DFT results

ClMoS₃Se (space group P-1, no. 2)
functional: r²SCAN+rVV10
field gradient Vzz (Mo): 3.67 ×10²¹ V/m²
field gradient's asymmetry (Mo): 0.66
quadrupole coupling size (Mo): 1.95 MHz
highest NQR line (Mo): 0.546 MHz
field gradient Vzz (Se): 52.2 ×10²¹ V/m²
field gradient's asymmetry (Se): 0.00